DFT results

Co₂Te₃O₈ (space group C2/c, No. 15); r²SCAN+U; net moment per formula unit 0.00 μB
Ti4WC4 (space group I4/m); r2SCAN; magnetic moment 0.00 μB per formula unit
ScNiCoIn (space group F-43m, No. 216); WC (remark: other calculations of this phase find no net moment); total spin moment 0.84 μB per formula unit
CaTiH₅ (space group Imma, No. 74); HSE06 (remark: another spin order may be lower); net magnetisation 1.00 μB per formula unit
Fe₃Mo₂O₉ (space group P2₁, No. 4); r²SCAN+U; total spin moment per formula unit 2.00 μB
Bi₃TeS₂ (space group P-3m1, No. 164); vdW-DF-cx; net moment 0.00 μB/formula unit
Ti₂Ge₃As (space group Cmcm, No. 63); r2SCAN; magnetic moment per formula unit 0.00 μB
TaMnNi₃Rh₃ (space group Amm2, No. 38); BEEF-vdW (remark: another spin order may be lower); magnetic moment 4.85 μB/formula unit
CsCr2S2 (space group I4/mmm); PBE; magnetic moment 0.00 μB per formula unit
Ca₄MgTe₃Se₂ (space group C2/m, No. 12); r2SCAN; total spin moment 0.00 μB/formula unit
HoSb₂O₄I (space group P4/mmm, No. 123); PBEsol (remark: another spin order may be lower); M_tot per f.u. 4.0 μB
GdPd4In3 (space group Im-3m); r2SCAN (remark: the magnetic order is undecided); total magnetic moment 7.26 μB/formula unit